DFT-r2SCAN predicts that OsW₂Ti₈ [C2/m, #12] has a theoretical VBM–CBM gap of 0.00 eV.
PBEsol+D3(BJ) predicts that C₁₄N₂H₆TeSe [P1, #1] has a theoretical smallest valence-to-conduction band gap at the same k-point of 1.638 eV.
DFT-r2SCAN gives Ni₄Ti₂HfAs₄ [Pm, #6] a bare plasma frequency ωpl of 0.94 eV, an RMS Fermi velocity of 1.68 ×10⁵ m/s, a resistivity–mean free path product (ρλ) of 105 ×10⁻¹⁶ Ω m², a minimum plasma energy ħω_p of 0.68 eV, a Drude plasma energy (maximum over directions) of 1.20 eV and a product of bulk resistivity and mean free path (ρ0λ) along the optimal axis of 72.6 ×10⁻¹⁶ Ω m².
r²SCAN+rVV10 with HSE06 band edges predicts that the zinc-blende ZnTe (110)/β-Ba₂TiO₄ (101̄) interface has a valence band discontinuity ΔEv (positive if higher in the film) of 2.51 eV and a conduction band discontinuity ΔEc (positive if higher in the film) of -1.22 eV.
r²SCAN with HSE06 band edges predicts that an Al atom occupying a Zn lattice site in InZn₂AgS₄ [I4̄2m, #121] (defect formation energy minimized over growth conditions) has a formation energy ΔEf with the Fermi level at the center of the bandgap of 0.11 eV.
DFT-r2SCAN gives Pd₃La [P6₃/mmc, #194] (remark: without LO-TO splitting) a highest Γ-point phonon frequency of 159 cm^-1.
r²SCAN+rVV10 gives C40H24F4N2O8Ru2 [P-1] a Ru quadrupolar coupling magnitude of 44.1 MHz and a position of the highest-frequency peak in the ruthenium NQR spectrum of 13.1 MHz.
r²SCAN+rVV10 predicts that rhodium(III) iodide (RhI₃) [C2/m, #12] has an effective mass of electrons at an angle of 12° to [101] of 0.85 m₀, an electron effective mass me* along the b direction of 2.8 m₀ and an effective mass of electrons at an angle of 12° to [101̄] of 2.8 m₀.
DFT-r2SCAN gives Ni₃CuV₄ [Fmm2, #42] an atomic volume of 11.8 Å³/atom.
r²SCAN+rVV10 shifted to the HSE06 gap gives Rb₂TeCl₄F₂ [C2/m, #12] an absorption threshold for vertical transitions at α = 1 μm⁻¹ of 3.91 eV, a theoretical optical absorption onset relative to Eg of 0.31 eV, an absorption threshold for vertical transitions at α = 10 μm⁻¹ of 3.92 eV, an α_direct at λ = 589 nm of 0.00 per μm and an ideal PCE at 0.5 μm absorber thickness (direct transitions only) of 0.1 %.
r²SCAN+rVV10 gives Au3Ni5 [I-4m2] (spins ferromagnetic) a magnetic moment of 0.39 μ_B/atom.
DFT-HSE06 gives the (110) face of Al₅IrFe₄ [P4/mmm, #123] (8.2 Å slab) (remark: doubtful) a work function Φ of 4.65 eV.